Crystal & Symmetry & Method & Result \\
\hline
CaMn2TeCl4 & P-3m1, #164 & PBE+U & cell volume 234.9 Å³; number of atoms in the cell 8 \\
B2 ZnAg & - & DFT-PBEsol & cell volume (Z = 1) 30.17 Å³ \\
tetragonal GeSiO$_{4}$ & I4$_{1}$md, No. 109 & DFT-r2SCAN & cell volume 205.0 Å³; number of atoms in the cell 24; volume per atom 8.540 Å³ \\
hexagonal SnGaTi$_{4}$ & P-6m2, No. 187 & DFT-HSE06 & cell volume (Z = 1) 102.0 Å³ \\
cubic AlRuMnTi & F-43m, No. 216 & DFT-PBEsol & cell volume (Z = 4) 213.1 Å³; volume per atom 13.32 Å³ \\
monoclinic arsenic selenide & C2/m, No. 12 & rev-vdW-DF2 & cell volume (20 atoms) 481.9 Å³ \\
MgHfNi4 & F-43m & HSEsol & cell volume (Z = 4) 303.3 Å³ \\
tetragonal CuAg$_{5}$ & P4/mmm, No. 123 & DFT-r2SCAN & cell volume 98.06 Å³; number of formula units Z 1 \\
BaCuO3 & P63/mmc & DFT-PBEsol & cell volume (10 atoms) 134.1 Å³ \\
monoclinic magnesium silicon phosphide & Cm, No. 8 & PET-OMAD-S+D3(BJ) (machine-learned potential) & cell volume (16 atoms) 323.5 Å³ \\
SnTiO4 & P-3m1 & DFT-PBE & cell volume 651.8 Å³; number of formula units Z 4 \\
orthorhombic CoLiN & Pnma, No. 62 & r²SCAN+rVV10 & cell volume 118.8 Å³; number of formula units Z 4 \\
trigonal Sc$_{3}$N & P-3m1, No. 164 & DFT-r2SCAN & cell volume 431.0 Å³; number of formula units Z 6 \\
tetragonal Ti$_{2}$NaCSb & P4/mmm, No. 123 & MACE-MPA-0 (machine-learned potential) & cell volume 85.12 Å³; number of atoms in the cell 5; volume per atom 17.02 Å³ \\
trigonal ZnMgSrN$_{2}$ & P3, No. 143 & DFT-r2SCAN & cell volume (Z = 13) 899.0 Å³ \\
Ta3WMo2N2 & P4mm & DFT-PBE & cell volume 109.0 Å³; number of formula units Z 1; volume per atom 13.63 Å³ \\
C14 Laves phase Fe$_{2}$Ti & P6$_{3}$/mmc, No. 194 & DFT-PBEsol & cell volume 141.9 Å³; number of formula units Z 4 \\
orthorhombic Zn$_{3}$RuLa$_{4}$ & Pmm2, No. 25 & DFT-HSE06 & cell volume (8 atoms) 214.2 Å³; volume per atom 26.78 Å³ \\
Cs2PbCl2Br2 & I4/mmm & DFT-r2SCAN & cell volume (14 atoms) 580.3 Å³; volume per atom 41.45 Å³ \\
tetragonal ZnPd$_{6}$Mo & P4/mmm, No. 123 & DFT-r2SCAN & cell volume 117.5 Å³; number of formula units Z 1 \\
TiCu5 & F-43m & DFT-HSE06 & cell volume (Z = 4) 308.6 Å³ \\
rhombohedral Hf$_{3}$Te$_{2}$Se & R32, No. 155 & DFT-r2SCAN & cell volume (hexagonal axes) 397.9 Å³; number of atoms in the cell 18 \\
monoclinic TiCa$_{2}$O$_{4}$ & P2$_{1}$/c, No. 14 & DFT-r2SCAN & cell volume (Z = 4) 378.3 Å³ \\
Mo5Ni6Al & Immm & MACE-MPA-0 (machine-learned potential) & cell volume 312.8 Å³; number of formula units Z 2 \\
trigonal nickel(II) nitrate & P-3, No. 147 & r²SCAN+U+rVV10 & cell volume (9 atoms) 91.17 Å³ \\
trigonal GaBN$_{2}$ & P3m1, No. 156 & PET-OMat-S (machine-learned potential) & cell volume 35.22 Å³; number of atoms in the cell 4 \\
tetragonal AuAg$_{3}$ & I4/mmm, No. 139 & DFT-r2SCAN & cell volume 138.6 Å³; number of formula units Z 2 \\
NF3 & Pnma & HSE06+D3 & cell volume (16 atoms) 264.2 Å³ \\
monoclinic RhCoMgCa$_{2}$ & C2/c, No. 15 & MACE-MPA-0 (machine-learned potential) & cell volume (20 atoms) 438.5 Å³ \\
KYNb2O6 & I-42m & DFT (LDA) & cell volume (Z = 2) 242.3 Å³; volume per atom 12.12 Å³ \\
orthorhombic CoHfGe & Pnma, No. 62 & DFT-PBEsol & cell volume (Z = 4) 177.5 Å³ \\
rhombohedral Y$_{3}$LaSr$_{3}$O$_{9}$ & R3, No. 146 & DFT-r2SCAN & cell volume (hexagonal axes, 48 atoms) 804.5 Å³; volume per atom 16.76 Å³ \\